K$_2$Na(CO$_3$)(HCO$_3$)·2H$_2$O (Pnma) by r²SCAN+rVV10 (remark: without LO-TO splitting) => highest optical phonon frequency at Γ 3492 cm^-1
Pd$_4$Zr$_3$ (R-3) by r²SCAN (remark: without LO-TO splitting) => highest optical phonon frequency at Γ 198 cm^-1